formula  space group  functional  p-type Fermi-level pinning energy relative to the valence band maximum [eV]  n-type doping limit below the CBM [eV]
orthorhombic SrMgGe  Pnma, orthorhombic  r2SCAN with HSE06 band edges  -0.98  -0.48
InSiTe3  P-31m  r2SCAN+rVV10 with HSE06 band edges  -0.05  -0.42
Ba2DySbO6  Fm-3m  r2SCAN with HSE06 band edges  0.72  1.52
pyrite-type CdS2  -  r2SCAN with HSE06 band edges  -0.66  1.24
cubic Cd4TeSe3  P-43m, cubic  r2SCAN+rVV10 with HSE06 band edges  -0.08  -0.79
monoclinic SrHg2O2Cl2  P21/c, monoclinic  r2SCAN with HSE06 band edges  1.50  0.04